RhZn$_2$Ge$_2$ [C2/m] was studied in r2SCAN meta-GGA, where its spectral width of the indefinite-permittivity range equals 0.00 eV and its average imaginary part of the interband relative permittivity (800–2500 nm) equals 43.
The (010) surface of B33 HfNi [Cmcm] (outermost layer Hf, subsurface Ni) was studied in r2SCAN meta-GGA, where its specific surface energy equals 1.81 J/m2.
Within r2SCAN meta-GGA, BaCdOSe [P6$_3$mc] is found to have a softest optical mode frequency at q = 0 (negative if unstable) of 41.97 cm⁻¹, an orientation-averaged phonon thermal conductivity at 300 K of 3.258 W/mK, a phonon thermal conductivity κ$_{ph}$ in the plane normal to c at 300 K of 3.727 W/mK, a c-axis phonon thermal conductivity κ$_{ph}$ at T = 300 K of 2.319 W/mK and a κ$_l$,avg (300 K, no isotope scattering) of 3.296 W/mK.
Ni on Mg's site in Mg3HgTe4 [P-43m] was studied in r²SCAN+rVV10 with HSE06 band edges, where its transition level ε(+/0) measured from the VBM equals 0.27 eV, its transition level ε(+/0) measured down from the CBM equals 1.71 eV, its transition level ε(0/-) measured from the VBM equals 1.55 eV and its transition level ε(0/-) measured down from the CBM equals 0.43 eV.
Within r²SCAN with HSE06 band edges, a Sb-on-S antisite defect in Ag$_5$SbS$_4$ [Cmc2$_1$] (Wyck. 4a, frac. coords. 0 0.48 0.97) is found to have a N$_{unpaired}$ (q = +1) of 0.00, a N$_{unpaired}$ (q = 0) of 1 and a N$_{unpaired}$ (q = -1) of 0.00.
Substitutional Nb on the Ti site in MgTi$_2$O$_2$(PO$_4$)$_2$ [P2$_1$/c] was studied in DD-RSH-CAM, where its transition level ε(+/0) measured from the VBM equals 4.71 eV and its transition level ε(+/0) measured down from the CBM equals 2.44 eV.
The (100) surface of LaMnN$_2$ [Pmmn] (outermost layer LaMnN$_2$, subsurface LaMnN$_2$) was studied in r2SCAN meta-GGA, where its perpendicular relaxation of the outermost lanthanum atoms away from the slab's central plane equals -0.07 Å, its perpendicular relaxation of the outermost manganese atoms away from the slab's central plane equals -0.21 Å and its perpendicular relaxation of the outermost nitrogen atoms away from the slab's central plane equals -0.22 Å.
Within r2SCAN meta-GGA, the (010) surface of NaSr$_2$Ga$_7$ [C222] is found to have a WF of 2.50 eV.
Cs2SiSe3 [C2/m] was studied in r²SCAN+rVV10, where its hole effective mass along [010] equals 2.5 m_0, its m$_h$ at 11° to [100] equals 2.9 m_0 and its hole effective mass at 11° from the normal to the ab plane equals 3.7 m_0.
LiSbS [P4/nmm] was studied in r²SCAN+rVV10, where its crystallographic density D$_x$ equals 3.93 g/cm^3, its ΔE vs. competing phases equals 39 meV/atom, its E$_{coh}$ equals 3.32 eV per atom and its density of states at the Fermi energy equals 0.08 per eV per atom.
Within DFT-LDA, Pd5Al2Si [Pbam] is found to have an enthalpy of formation of -0.83 eV per atom.
Within r²SCAN+U, Na3Co2SbO6 [C2/m] (at 600 K) is found to have a κ$_{lat}$ of 3.6 W/mK, an isotopically pure lattice thermal conductivity of 3.6 W/mK, a κ$_{lat}$ (grain size 100 nm) of 3.0 W/mK, a lattice thermal diffusivity (D$_{lat}$) of 1.0 mm²/s, a constant-volume heat capacity of 3.53 MJ/(m³ K) and an anharmonic phonon linewidth as a percentage of phonon frequency (weighted by heat capacity) of 4.6.
211 MAX phase Ti$_2$AlC (for T = 600 K) was studied in r2SCAN meta-GGA (remark: metallic, and in good metals electrons carry most of the heat; by r2SCAN, their part is 65 W/(m K) at 300 K; the lattice part leaves out scattering by electrons, so may be too high), where its κ$_{lat}$ equals 13 W/mK, its isotopically pure lattice thermal conductivity equals 13 W/mK, its κ$_{lat}$ (grain size 100 nm) equals 9.6 W/mK, its lattice thermal diffusivity (D$_{lat}$) equals 4.6 mm²/s, its constant-volume heat capacity equals 2.78 MJ/(m³ K) and its anharmonic phonon linewidth as a percentage of phonon frequency (weighted by heat capacity) equals 1.1.
Within r2SCAN meta-GGA, Y$_2$ZnGa [P4/mmm] is found to have a V$_{zz}$ at the Y nucleus of -0.11 ×10²¹ V/m², an asymmetry parameter of the electric field gradient at Y of 0.33, a V$_{zz}$ at the Zn nucleus of -0.92 ×10²¹ V/m², an asymmetry parameter of the electric field gradient at Zn of 0.00, a Zn quadrupolar coupling constant C$_Q$ (absolute value) of 2.72 MHz and a highest pure quadrupole resonance frequency of zinc of 0.816 MHz.
Within r2SCAN meta-GGA, Th$_6$AsP$_2$S$_3$ [C2/m] is found to have a Th 6d projected DOS at the Fermi level (states/eV per Th atom) of 0.60, a Th 5f projected DOS at the Fermi level (states/eV per Th atom) of 0.37, an As 4s projected DOS at the Fermi level (states/eV per As atom) of 0.001, an As 4p projected DOS at the Fermi level (states/eV per As atom) of 0.066, a P 3p projected DOS at the Fermi level (states/eV per P atom) of 0.061 and a S 3p projected DOS at the Fermi level (states/eV per S atom) of 0.048.
Within r2SCAN meta-GGA, HfZrCN [R3m] is found to have an enthalpy of formation of -1.54 eV per atom.
Within r2SCAN meta-GGA, LiCd$_2$GaTe$_4$ [I$\bar{4}$2m] (P = 1.5 GPa) is found to have a calculated band gap of 1.87 eV.
Within HSE06 with spin–orbit coupling, holes in MoS$_2$ (molybdenum disulfide) [P6$_3$/mmc] is found to have a 300 K Seebeck coefficient when doped to 1e+18 carriers per cubic centimeter of 482 μV/K, a 300 K Seebeck coefficient when doped to 1e+19 carriers per cubic centimeter of 286 μV/K and a 300 K Seebeck coefficient when doped to 1e+21 carriers per cubic centimeter of 47 μV/K.
Within r2SCAN meta-GGA, stillwellite-type strontium borophosphate is found to have a bulk modulus B$_0$ of 98 GPa.
Within r2SCAN meta-GGA, the (001) surface of Sm$_2$WC$_2$ [P4$_2$/mnm] is found to have a WF of 3.01 eV.
Within r2SCAN meta-GGA, Mg$_2$MnB$_6$ [Pbam] is found to have a calculated band gap of 0.00 eV.
Within r2SCAN meta-GGA, Pd8Al2Te [C2/m] is found to have a bulk modulus B$_0$ of 133 GPa.
Ba$_4$HfTi$_3$O$_{12}$ [I4mm] was studied in r2SCAN meta-GGA, where its powder SHG coefficient equals 6.32 pm/V, its maximum SHG coefficient d for parallel pump and harmonic polarizations equals 7.59 pm/V and its Miller coefficient equals 0.082 pm/V.
The (110) surface of HoB$_6$ (holmium hexaboride) [Pm$\bar{3}$m] (outermost layer a half-occupied layer of HoB$_2$, subsurface 2 B) was studied in r2SCAN meta-GGA, where its WF equals 3.91 eV. In experiments on HoB6 (Pm-3m), the work function is 3.42 eV (thermionic emission).
CaTiO$_3$(010)/hexagonal GaN(11$\bar{2}$0) was studied in r²SCAN+rVV10, where its work of separation W$_{sep}$ equals 2.42 J/m2, its shortest nearest-neighbor distance across the interface equals 1.93 Å and its interface dipole barrier equals -0.18 eV.
LuCoC$_2$ [Amm2] was studied in N12, where its atomic volume equals 11.0 Å³ per atom.
Sc$_5$Au$_2$In$_4$ [Pbam] was studied in r2SCAN meta-GGA, where its DOS at the Fermi level equals 0.55 per eV per atom.
ScIrPtZn [F$\bar{4}$3m] was studied in r2SCAN meta-GGA, where its DOS at the Fermi level equals 0.25 per eV per atom.
Within r²SCAN+rVV10, Li$_2$BaBr$_4$ [I$\bar{4}$2d] is found to have an effective mass of conduction electrons within the a–b plane of 0.39 m_0 and an electron effective mass along c of 0.38 m_0.
Within DFT (PBEsol), Hf3ZrBi2P2 [P3m1] is found to have an atomic volume of 20.9 Å³ per atom.
HgCd$_3$Te$_4$ [P$\bar{4}$m2] was studied in r²SCAN+rVV10, where its percent change in lattice parameter a per 1% change in volume equals 0.33 and its percentage lattice strain Δc/c at 1% volume dilatation equals 0.33.
Rb$_2$TeI$_2$Br$_4$ [I4/mmm] was studied in r²SCAN+rVV10 shifted to the HSE06 gap, where its refractive index in the long-wavelength limit equals 2.31, its optical dielectric constant equals 5.35, its real part of the complex refractive index at 589 nm equals 2.69, its zero-frequency electronic birefringence Δn(0) equals 0.267, its birefringence value (Δn) at λ = 589 nm equals 0.581 and its optical absorption edge at 1 μm⁻¹ (direct transitions only) equals 2.45 eV.